Computed values

Na-Ni-Sn compound NaNi4Sn2 [I4/mcm]
functional: r2SCAN+rVV10
unit cell volume: 443.2 Å³
number of atoms in the cell: 28

BaAl2Si2O8 (barium aluminum silicate) [R-3]
functional: r2SCAN meta-GGA
unit cell volume (hexagonal axes, Z = 3): 470.0 Å³

Ba-Zr-Cu compound BaZrCu [P4/nmm]
functional: BLYP
unit cell volume (Z = 2): 177.7 Å³

TaMoCo2 [Cmmm]
functional: MACE-MPA-0 (machine-learned potential)
unit cell volume: 109.0 Å³
number of atoms in the cell: 8

KYO2 [P63/mmc]
functional: r2SCAN+D3(BJ)-ATM
unit cell volume (8 atoms): 126.9 Å³

La5Y3Sb8 (lanthanum yttrium antimonide) [R-3m]
functional: DFT (PBEsol)
unit cell volume (hexagonal axes): 1521 Å³
number of formula units Z: 3

CaSnTa2O7 [Imma]
functional: DFT (PBEsol)
unit cell volume (Z = 4): 581.1 Å³

Cd2SiO4 [Pnma]
functional: r2SCAN meta-GGA
unit cell volume (Z = 4): 366.0 Å³

Zn2SeTe [P3m1]
functional: r2SCAN meta-GGA
unit cell volume: 205.1 Å³
number of formula units Z: 2
volume per atom: 25.64 Å³

SnGe2ZnO4 [Pm]
functional: rVV10
unit cell volume: 136.7 Å³
number of atoms in the cell: 8
volume per atom: 17.09 Å³

Rb3OI [P63/mmc]
functional: r2SCAN+rVV10
unit cell volume (30 atoms): 1027 Å³
volume per atom: 34.22 Å³

Au-Ni-Sn compound AuNi2Sn [Amm2]
functional: PW91
unit cell volume (16 atoms): 248.4 Å³